First-principles data

Task: estimate the r²SCAN+U result for LaTi11O20 (P-1).
Answer: formation energy relative to the convex hull 15 meV atom⁻¹ and crystallographic density D_x 4.60 g/cm^3

Q: What does r2SCAN meta-GGA give for Ca9CdO10 (C2/m)?
A: The formation energy relative to the convex hull is 0.0 meV atom⁻¹, the cohesive energy is 5.44 eV atom⁻¹ and the crystallographic density D_x is 3.84 g/cm^3.